## Ag2CdSnSe2S2 (C2)
r2SCAN+rVV10 results
mean electron mass: 0.10 electron masses

## Na₂LiWO₃F₃ (R3, No. 146)
AK13 results
remark: doubtful
mean electron mass: 8.76 electron masses

## Gd(NO3)3 (P21/c)
r2SCAN+rVV10 results
mean electron mass: 5.30 electron masses

## Mg5NiO6 (C2/m)
HSE06 results
remark: doubtful
mean electron mass: 4.35 electron masses

## Fr₃LaBi₂O₆ (P3̄m1, No. 164)
r2SCAN+rVV10 results
mean electron mass: 2.10 electron masses

## C₉H₁₄N₂O₂S₂ (P1̄, No. 2)
r2SCAN+rVV10 results
mean electron mass: 3.30 electron masses

## ordered Sn₂.₅Si₀.₅N₄ (R3̄m, No. 166), lattice parameters set to Sn₅GeN₈ values
GLLB-SC results
mean electron mass: 0.13 electron masses

## magnesium ditelluride (Pnnm, No. 58)
r2SCAN+rVV10 results
mean electron mass: 0.44 electron masses